DFT results

Crystal	Symmetry	Method	Unscreened Drude ħω_p [eV]	Smallest principal value of unscreened ħω_p [eV]	Position of the lowest plasmon resonance [eV]	−Re(ε)/Im(ε) at a wavelength of 633 nm	Solar absorptance of an opaque sample [%]	Daylight transmittance of a 10 nm film [%]
Ca3LaPd8	R3m	r²SCAN	3.06	2.91	9.12	0.35	43	30